Calculated properties

## AlLaOx glass (Al:La = 78:22)
r²SCAN+rVV10 results
remark: a learned potential made the glass
ε∞: 3.13
static dielectric constant (electronic + ionic): 12.1

## tetragonal NbNiIrAl intermetallic in I-4m2, tetragonal
DFT (r2SCAN) results
mean imaginary part of the interband dielectric function from 800 to 2500 nm: 26

## NpMn2Si2 in I4/mmm
DFT (r2SCAN) results
computed band gap Eg: 0.00 eV

## monoclinic C4H14Cl4CuN2 in P21/c, monoclinic
r²SCAN+rVV10 results
electron effective mass: 7.00 m0

## NiPd4Zn5 in P4/mmm
DFT (r2SCAN) results
resistivity–mean free path product along the worst axis: 18.3 ×10⁻¹⁶ Ω m²

## β-HgS in F-43m, N on S's site
r²SCAN+rVV10 with HSE06 band edges results
(3+/2+) CTL above the VBM: 0.24 eV
(3+/2+) CTL below the CBM: 0.15 eV

## monoclinic tantalum rhodium selenide Ta2RhSe6 in C2/m, monoclinic
r²SCAN+rVV10 results
⟨V_Bader⟩(Rh): 18.2 Å^3
⟨V_Bader⟩(Ta): 12.9 Å^3
⟨V_Bader⟩(Se): 25.6 Å^3

## Sc2Co3Si in P63/mmc
G₀W₀@r²SCAN results
excited-electron lifetime at 2 eV from one-shot GW: 4.3 fs
G0W0 electron inelastic mean free path at 2 eV: 1.0 nm
G0W0 electron inelastic mean free path at 5 eV: 0.3 nm
τh at 2 eV (G₀W₀): 4.3 fs
hole λ_inel (2 eV, G₀W₀): 0.46 nm

## orthorhombic In2HfTeO8 in Cmmm, orthorhombic
DFT (r2SCAN) results
avg. Bader charge (In): 2.04 e
avg. Bader charge (Hf): 2.77 e
avg. Bader charge (Te): 3.46 e
avg. Bader charge (O): -1.29 e

## monoclinic lithium manganese chloride LiMn5Cl12 in C2/m, monoclinic
r²SCAN+U+rVV10 results
valence band edge splitting ΔEv between spin channels: 1.08 eV
energy of the other spin channel's band edge above the conduction band minimum: 3.51 eV

## Cr3Pt in Pm-3n
DFT (r2SCAN) results
elastic constant C11: 284 GPa
elastic constant C12: 42.9 GPa
elastic constant C44: 79.3 GPa

## tetragonal zirconium niobium arsenide ZrNbAs in I4/mmm, tetragonal
DFT (r2SCAN) results
electric field gradient Vzz at Zr: -8.28 ×10²¹ V/m²
Zr quadrupolar asymmetry parameter ηQ: 0.00
size of the Zr NMR quadrupolar coupling CQ: 35.2 MHz
max. NQR freq. (Zr): 10.6 MHz
electric field gradient Vzz at Nb: -8.41 ×10²¹ V/m²
Nb quadrupolar asymmetry parameter ηQ: 0.01

## In6P3SbAs2 in Cm
DFT (PBEsol) results
cell volume per atom: 27.7 Å³ per atom

## monoclinic potassium copper thorium sulfide K2Cu2ThS4 in C2/m, monoclinic
DFT (r2SCAN) results
Fröhlich α (electrons): 2.16
polaronic binding energy of a conduction electron: 69 meV
polaron-renormalized electron effective mass: 1.7 m0
hole polaron coupling constant (Froehlich alpha): 2.92
binding energy of the hole polaron: 92 meV
average longitudinal optical (LO) phonon energy: 31 meV

## Fe5Co6Ge in Immm
DFT (r2SCAN) results
elastic constant C44: 146 GPa
elastic constant C55: 78.4 GPa
elastic constant C66: 144 GPa

## CaSc5Pd6 in Cmmm
DFT (r2SCAN) results
imaginary part of the dielectric constant due to interband transitions at 3 eV: 4.4
imaginary part of the dielectric constant due to interband transitions at 5 eV: 12

## Si(110) contacted by Ti5Si3, with interfacial Y
r²SCAN with HSE06 band edges results
remark: this method failed its lab check
electron Schottky barrier: 0.22 eV
hole Schottky barrier: 0.90 eV

## rhombohedral PtSn3S7Se in R3m, rhombohedral
PET-OMat-S (machine-learned potential) results
formation energy: -0.39 eV/atom

## MoWCo3Pt4 in Cm
PET-OMat-S (machine-learned potential) results
incompressibility: 236 GPa

## trigonal Sr7Ni2Pd15 intermetallic in P-3m1, trigonal, (0001) facet
DFT (r2SCAN) results
surface energy γ: 1.02 J m⁻²

## CsAcTeSe in R3m, +1% uniaxial strain along [11-20]
DFT (r2SCAN) results
static εr: 11.0

## tetragonal yttrium nickel copper phosphide Y2Ni3CuP4 in P-4m2, tetragonal
DFT (r2SCAN) results
density of states at the Fermi level: 0.30 per eV per atom

## tetragonal Na2InPS4 in I-42m, tetragonal
hybrid DFT (HSE06) results
remark: doubtful: it includes the strain energy of another functional's geometry
formation energy: -0.74 eV/atom

## monoclinic AgBO2 in C2/c, monoclinic
r²SCAN+rVV10 and r²SCAN results
average longitudinal optical (LO) phonon energy: 49 meV

## trigonal W2NbS5Te in P3m1, trigonal
optB88-vdW results
DOS within ~0.2 eV of EF: 0.335 states/eV per atom

## triclinic Cd(N2H5)2(SO4)2 in P-1, triclinic, hole transport
r²SCAN with spin–orbit coupling results
highest power factor normalised by the relaxation time at 300 K: 11 ×10¹⁰ W/(m K² s)
highest power factor normalised by the relaxation time at 600 K: 17 ×10¹⁰ W/(m K² s)
highest power factor normalised by the relaxation time at 900 K: 18 ×10¹⁰ W/(m K² s)

## rhombohedral cesium bismuth selenide CsBiSe2 in R-3m, rhombohedral
r²SCAN+rVV10 results
electric field gradient Vzz at Cs: -13.5 ×10²¹ V/m²
Cs quadrupolar asymmetry parameter ηQ: 0.00
size of the Cs NMR quadrupolar coupling CQ: 1.12 MHz
max. NQR freq. (Cs): 0.240 MHz
electric field gradient Vzz at Bi: 1.60 ×10²¹ V/m²
Bi quadrupolar asymmetry parameter ηQ: 0.00

## tetragonal SmZnAsO in P4/nmm, tetragonal
DFT (r2SCAN) results
nearest-neighbour Sm–O distance: 2.30 Å
nearest-neighbour Zn–As distance: 2.55 Å

## hexagonal cesium terbium sulfide CsTbS2 in P63/mmc, hexagonal, hole transport
hybrid DFT (HSE06) results
thermopower S with 1e+18 carriers/cm³ at 300 K: 623 uV/K
thermopower S with 1e+19 carriers/cm³ at 300 K: 425 uV/K
thermopower S with 1e+20 carriers/cm³ at 300 K: 228 uV/K
thermopower S with 1e+21 carriers/cm³ at 300 K: 67 uV/K

## monoclinic calcium aluminum arsenide Ca3Al2As4 in C2/c, monoclinic, hole transport
HSE06 with spin–orbit coupling results
thermopower S with 1e+18 carriers/cm³ at 600 K: 462 uV/K
thermopower S with 1e+19 carriers/cm³ at 600 K: 269 uV/K
thermopower S with 1e+20 carriers/cm³ at 600 K: 110 uV/K

## triclinic C16H14N2O in P-1, triclinic
r²SCAN+rVV10 results
formation energy: -0.07 eV/atom

## SrAgSeF in P4/nmm
DFT (r2SCAN) results
electric field gradient Vzz at Ag: -1.76 ×10²¹ V/m²
Ag quadrupolar asymmetry parameter ηQ: 0.00
electric field gradient Vzz at Sr: 2.85 ×10²¹ V/m²
Sr quadrupolar asymmetry parameter ηQ: 0.00
size of the Sr NMR quadrupolar coupling CQ: 21.0 MHz
max. NQR freq. (Sr): 3.51 MHz